Computed values

r²SCAN run on rhombohedral ZrNbC2 (space group R-3m, no. 166) finished: mean imaginary relative permittivity ε″ due to interband transitions in the 800–2500 nm range = 16.4, average C_abs/V of a small sphere in water (λ = 700–1350 nm) = 12.6 μm² per μm³, average C_abs/V of a small sphere in water (λ = 400–700 nm) = 11.1 μm² per μm³